DFT results

- SnCoLiNaO4 [P2/m]: MACE-MPA-0 (machine-learned potential) volume of the unit cell (Z = 1) 90.04 Å³
- MoRuAl intermetallic [I4mm]: TM conventional cell volume (Z = 2) 84.77 Å³, volume per atom 14.13 Å³
- VPd6In [P4/mmm]: MACE-MPA-0 (machine-learned potential) cell volume 125.6 Å³, number of atoms in the cell 8
- titanium arsenide (TiAs) [P63/mmc]: LDA unit cell volume (8 atoms) 131.4 Å³
- AuAgPb4 intermetallic [P4/mmm]: PET-OMAD-S (machine-learned potential) cell volume V (Z = 1) 165.2 Å³
- barium tin nitride (Ba9Sn3N2) [P-3m1]: r2SCAN unit cell volume (Z = 1) 511.8 Å³
- cesium mercury tin selenide (Cs2HgSn3Se8) [P212121]: PBE0 volume of the conventional unit cell (Z = 4) 2069 Å³, volume per atom 36.95 Å³
- Al6As5P [Cm]: PBEsol cell volume V 539.6 Å³, number of formula units Z 2
- NbN [Fm-3m]: PET-MAD-S 1.6 (machine-learned potential) unit cell volume (8 atoms) 86.33 Å³
- AlNb4C3 MAX phase: r2SCAN+D3 conventional cell volume (16 atoms) 205.0 Å³
- zinc-blende CdSe [F-43m]: LDA conventional cell volume 219.6 Å³, number of formula units Z 4
- CaNiCuZn intermetallic [R3m]: r2SCAN unit cell volume (hexagonal axes) 218.4 Å³, number of formula units Z 3
- Ta3Nb2Si4C [Imm2]: optB88-vdW unit-cell volume (Z = 2) 317.9 Å³
- Ge7Si [Amm2]: Tersoff (force field) cell volume V 356.4 Å³, number of formula units Z 2, volume per atom 22.28 Å³
- Cu3CrTe3Se [R3m]: HISS volume of the conventional unit cell (hexagonal axes) 618.2 Å³, number of atoms in the cell 24, volume per atom 25.76 Å³
- hafnium titanium vanadium oxide (Hf2TiVO8) [Pmm2]: PBEsol unit cell volume 148.2 Å³, number of formula units Z 1